{"formula": "MoSe11F72", "sg": "P-3", "xc": "optB86b-vdW", "volume of the conventional unit cell [Å³]": 1176, "number of atoms in the cell": 84, "volume per atom [Å³]": 14.00}
{"formula": "CdCs2SnTe4", "sg": "I-42m, tetragonal", "xc": "r2SCAN+rVV10", "unit-cell volume (Z = 2) [Å³]": 621.0}
{"formula": "F6LiSrV", "sg": "P-31c, trigonal", "xc": "DFT (r2SCAN)", "unit cell volume [Å³]": 244.4, "number of formula units Z": 2}
{"formula": "Ca2HfNbO6", "sg": "P4/mmm", "xc": "MACE-MPA-0 (machine-learned potential)", "conventional cell volume [Å³]": 135.5, "number of atoms in the cell": 10}
{"formula": "Ca4SnTl3", "sg": "P4/mmm, tetragonal", "xc": "DFT (r2SCAN)", "unit-cell volume [Å³]": 229.2, "number of formula units Z": 1}
{"formula": "Al3NPAs", "sg": "P3m1", "xc": "PET-MAD-S 1.6 (machine-learned potential)", "unit cell volume [Å³]": 105.7, "number of atoms in the cell": 6}
{"formula": "S2Se2TaW", "sg": "P3m1, trigonal", "xc": "r2SCAN+D3(BJ)", "unit-cell volume [Å³]": 119.9, "number of atoms in the cell": 6}
{"formula": "C10H10Br4N2Pt", "sg": "C2/m", "xc": "HSE06+D3(BJ)", "volume of the conventional unit cell [Å³]": 669.6, "number of atoms in the cell": 54}
{"formula": "Fe4Ir2InSi", "sg": "P-4m2", "xc": "DFT (r2SCAN)", "unit cell volume (Z = 1) [Å³]": 107.7, "volume per atom [Å³]": 13.46}
{"formula": "Al2Fe", "sg": "Cmcm, orthorhombic", "xc": "DFT (r2SCAN)", "unit-cell volume (12 atoms) [Å³]": 159.0}
{"formula": "CaCl6Gd2KLaO5Y2", "sg": "Cm, monoclinic", "xc": "DFT (r2SCAN)", "volume of the unit cell (36 atoms) [Å³]": 853.2}
{"formula": "GePb2Te3", "sg": "Immm, orthorhombic", "xc": "DFT (r2SCAN)", "unit-cell volume (Z = 2) [Å³]": 385.6}
{"formula": "Ba4Mn3O12Pu", "sg": "C2/m, monoclinic", "xc": "r2SCAN+U", "unit cell volume [Å³]": 559.2, "number of formula units Z": 2}
{"formula": "NiO7TcV", "sg": "P-3, trigonal", "xc": "r2SCAN+U+rVV10", "unit-cell volume (20 atoms) [Å³]": 242.0}
{"formula": "InMg16Sr2", "sg": "R3m, rhombohedral", "xc": "DFT (r2SCAN)", "cell volume V (hexagonal axes, 57 atoms) [Å³]": 1457, "volume per atom [Å³]": 25.57}
{"formula": "Be3SiS5", "sg": "P63mc", "xc": "DFT (r2SCAN)", "unit-cell volume [Å³]": 393.7, "number of atoms in the cell": 18}
{"formula": "PbCdSe2", "sg": "Pmmn", "xc": "r2SCAN+rVV10", "conventional cell volume [Å³]": 234.3, "number of formula units Z": 2}
{"formula": "K3NaO6S4", "sg": "P-3m1, trigonal", "xc": "hybrid DFT (HSE06)", "volume of the conventional unit cell (14 atoms) [Å³]": 284.9}
{"formula": "Co2Ge2Ni", "sg": "R3m, rhombohedral", "xc": "DFT-PBEsol", "conventional cell volume (hexagonal axes, 15 atoms) [Å³]": 174.9, "volume per atom [Å³]": 11.66}
{"formula": "SrC2-II", "sg": "C2/c", "xc": "r2SCAN+rVV10", "unit cell volume [Å³]": 227.5, "number of atoms in the cell": 12}
{"formula": "face-centered cubic Pd", "xc": "DFT (LDA)", "volume of the conventional unit cell (4 atoms) [Å³]": 56.27}
{"formula": "Lu2O5Si", "sg": "P2_1/c, monoclinic", "xc": "DFT (r2SCAN)", "cell volume (32 atoms) [Å³]": 388.5}
{"formula": "Ca4ScTe8Y3", "sg": "R-3m, rhombohedral", "xc": "r2SCAN+rVV10", "cell volume V (hexagonal axes) [Å³]": 1422, "number of atoms in the cell": 48}
{"formula": "Hf2IrNZr", "sg": "Cmcm, orthorhombic", "xc": "DFT (r2SCAN)", "cell volume V (Z = 4) [Å³]": 329.6, "volume per atom [Å³]": 16.48}
{"formula": "BaBiCuP", "sg": "P4/nmm, tetragonal", "xc": "r2SCAN+rVV10", "unit cell volume [Å³]": 209.5, "number of formula units Z": 2, "volume per atom [Å³]": 26.19}
{"formula": "Mn4GaAlC2", "sg": "P-6m2", "xc": "DFT-PBEsol", "cell volume [Å³]": 85.02, "number of formula units Z": 1}
{"formula": "O5Sr3Ta", "sg": "P-3, trigonal", "xc": "DFT (r2SCAN)", "unit cell volume (Z = 6) [Å³]": 963.9, "volume per atom [Å³]": 17.85}
{"formula": "beta-Zr", "sg": "Im-3m, cubic", "xc": "SCAN", "unit cell volume (2 atoms) [Å³]": 45.39, "volume per atom [Å³]": 22.70}
{"formula": "Ge2Hf2Ir", "sg": "P4/mbm, tetragonal", "xc": "DFT (r2SCAN)", "cell volume [Å³]": 170.8, "number of formula units Z": 2}
{"formula": "AlInN5Sc2Y", "sg": "Imm2, orthorhombic", "xc": "PET-OMat-S (machine-learned potential)", "conventional cell volume (Z = 2) [Å³]": 238.7, "volume per atom [Å³]": 11.94}
{"formula": "β-NTa2", "xc": "r2SCAN+SOC", "conventional cell volume (9 atoms) [Å³]": 119.4}
{"formula": "PdSb2Y", "sg": "P4/nmm, tetragonal", "xc": "PBEsol+D3(BJ)", "cell volume V [Å³]": 172.1, "number of atoms in the cell": 8, "volume per atom [Å³]": 21.51}